crystal & symmetry & system & method & remark & result \\
\hline
Sn₄CdTe₅ & I4/m & - & DFT-r2SCAN & - & volume per atom 31.4 A^3/atom \\
TaNb₆ & I4/mmm & - & DFT-r2SCAN & - & D(E_F) 1.35 per eV per atom \\
La₃GaO₆ & Cmc2₁ & Si incorporated on the Ga sublattice, optimal growth conditions for forming the defect & r2SCAN with HSE06 band edges & further charges may be stable & defect formation energy E^f for a mid-gap Fermi level -0.60 eV \\
Mn7(PO4)6 & P-1 & - & r2SCAN+U & - & n(Mn 3d) per atom summed over filled states 5.0; occupied Mn 3d band centre relative to the VBM -3.26 eV; n(P 3p) per atom summed over filled states 1.0; occupied P 3p band centre relative to the VBM -6.28 eV; n(O 2p) per atom summed over filled states 5.1; occupied O 2p band centre relative to the VBM -4.11 eV \\
SrO2 & C2/c & - & DFT-r2SCAN & - & compression modulus 77 GPa \\
FrBi(SO4)2 & R-3 & - & DFT-r2SCAN & - & V_zz(Fr) 12.8 ×10²¹ V/m²; quadrupole asymmetry parameter for francium 0.00; V_zz(Bi) -1.36 ×10²¹ V/m²; quadrupole asymmetry parameter for bismuth 0.00; absolute value of eQV_zz/h at the bismuth nucleus 13.8 MHz; highest Bi NQR frequency 2.30 MHz \\
BaBiAuSe3 & P21/m & - & r2SCAN+rVV10 & - & C11 47.8 GPa; C12 32.2 GPa; C13 29.9 GPa; C22 89.2 GPa; C23 27.1 GPa; C33 79.5 GPa \\
LaZrN₂ & R3̄m & - & DFT-r2SCAN & - & rigidity modulus 118 GPa; elastic modulus 292 GPa; Poisson ratio (ν) 0.24; ρ 7.33 g/cm^3; B 188 GPa; universal anisotropic index 0.09 \\
TiMnFeSb & F-43m & - & DFT-r2SCAN & - & ⟨μ_spin(Mn)⟩ including induced moments 2.56 μB; ⟨μ_spin(Fe)⟩ including induced moments 1.75 μB \\
C13H16N2O2 & Cc & - & r2SCAN+rVV10 & - & effective electron mass in the b direction 1.6 m0; electron effective mass along [001] 6.0 m0 \\
Sr2Rh4AuSb3 & P-4m2 & - & DFT-r2SCAN & - & V_zz(Sr) 0.85 ×10²¹ V/m²; quadrupole asymmetry parameter for strontium 0.70; absolute value of eQV_zz/h at the strontium nucleus 6.29 MHz; highest Sr NQR frequency 1.01 MHz \\
Sc₆RuSb₂ & P6̄2m & - & DFT-r2SCAN & - & mean atoms-in-molecules (AIM) charge on Sc 1.34 e; mean atoms-in-molecules (AIM) charge on Ru -3.71 e; mean atoms-in-molecules (AIM) charge on Sb -2.17 e \\
L10 TiGa & - & - & DFT-r2SCAN & - & vib. free energy (50 K) 36 meV/atom; vib. free energy (100 K) 34 meV/atom; vib. free energy (200 K) 19 meV/atom; vib. free energy (298 K) -6 meV/atom; vib. free energy (600 K) -126 meV/atom; vib. free energy (1000 K) -343 meV/atom \\
MnCoNi₂ & I4/mmm & - & DFT-r2SCAN & - & Mn atomic magnetic moment μ(Mn) 3.48 μB; Co atomic magnetic moment μ(Co) 2.05 μB; Ni atomic magnetic moment μ(Ni) 0.76 μB \\
BiIrS & P213 & F on S's site & r2SCAN with HSE06 band edges & - & (+/0) defect level above the top of the valence band 1.17 eV; (+/0) defect level below the bottom of the conduction band 0.23 eV; (0/-) defect level above the top of the valence band 1.21 eV; (0/-) defect level below the bottom of the conduction band 0.19 eV \\
NaLaTi₂O₆ & P4/mmm & ε_[110] = +1.6%, uniaxial & PBEsol+U & - & theoretical band gap 2.43 eV \\